Simulation summary

r²SCAN predicts that In4Ge [C2/m, #12] has a volume-specific absorption cross-section σ_abs/V of a small sphere in H₂O (400–700 nm) of 5.2 μm²/μm³ and a volume-specific absorption cross-section σ_abs/V of a small sphere in H₂O (700–1350 nm) of 1.6 μm²/μm³.
Measurements on RuGa (Pm-3m) find a = 3.01 Å (CsCl type). r²SCAN gives CsCl-type RuGa a unit-cell edge length a of 2.999 Å.
r²SCAN predicts that VCrRuGa [F-43m, #216] has a shear modulus G of 100 GPa, a modulus of elasticity in tension of 255 GPa, a Poisson coefficient of 0.27, a ρ of 8.46 g/cc, a bulk modulus of elasticity of 189 GPa and a universal anisotropy index (5G_V/GR + KV/KR − 6) of 0.57.
r²SCAN gives Ni2PdBi4 [C2/m, #12] a calculated band gap of 0.00 eV.